Simulation summary

According to r2SCAN, hexagonal AgZn3 (space group #187) has an Ag 4d partial density of states at the Fermi level per eV per Ag atom of 0.033 and a Zn 3d partial density of states at the Fermi level per eV per Zn atom of 0.005.
At the r2SCAN level, tetragonal FeNi2Al3 (space group #123) shows a Fe 3d partial density of states at the Fermi level per eV per Fe atom of 0.80, a Ni 3d partial density of states at the Fermi level per eV per Ni atom of 0.36 and an Al 3p partial density of states at the Fermi level per eV per Al atom of 0.17.
According to r2SCAN, tetragonal Ca2PtZn4Ga3 (space group #115) has a Ca 3d partial density of states at the Fermi level per eV per Ca atom of 0.51, a Pt 5d partial density of states at the Fermi level per eV per Pt atom of 0.33, a Zn 3d partial density of states at the Fermi level per eV per Zn atom of 0.015, a Ga 4s partial density of states at the Fermi level per eV per Ga atom of 0.044 and a Ga 4p partial density of states at the Fermi level per eV per Ga atom of 0.56.
At the r2SCAN level, tetragonal ScAlGe2 (space group #123) shows a Sc 3d partial density of states at the Fermi level per eV per Sc atom of 0.58, an Al 3p partial density of states at the Fermi level per eV per Al atom of 0.20, a Ge 4s partial density of states at the Fermi level per eV per Ge atom of 0.082 and a Ge 4p partial density of states at the Fermi level per eV per Ge atom of 0.35.
At the r2SCAN level, monoclinic Sc4SbSe2S (space group #10) shows a Sc 3d partial density of states at the Fermi level per eV per Sc atom of 0.87, a Sb 5s partial density of states at the Fermi level per eV per Sb atom of 0.005, a Sb 5p partial density of states at the Fermi level per eV per Sb atom of 0.097, a Se 4p partial density of states at the Fermi level per eV per Se atom of 0.061 and a S 3p partial density of states at the Fermi level per eV per S atom of 0.034.
According to r2SCAN, monoclinic Ag6Au2In (space group #15) has an Ag 4d partial density of states at the Fermi level per eV per Ag atom of 0.037, an Au 5d partial density of states at the Fermi level per eV per Au atom of 0.067, an In 5s partial density of states at the Fermi level per eV per In atom of 0.10 and an In 5p partial density of states at the Fermi level per eV per In atom of 0.49.
At the r2SCAN level, orthorhombic Ca5Pd6Sn (space group #71) shows a Ca 3d partial density of states at the Fermi level per eV per Ca atom of 0.27, a Pd 4d partial density of states at the Fermi level per eV per Pd atom of 0.15, a Sn 5s partial density of states at the Fermi level per eV per Sn atom of 0.13 and a Sn 5p partial density of states at the Fermi level per eV per Sn atom of 0.57.
According to r2SCAN, orthorhombic Sc2Co2In (space group #65) has a Sc 3d partial density of states at the Fermi level per eV per Sc atom of 0.39, a Co 3d partial density of states at the Fermi level per eV per Co atom of 0.32, an In 5s partial density of states at the Fermi level per eV per In atom of 0.020 and an In 5p partial density of states at the Fermi level per eV per In atom of 0.35.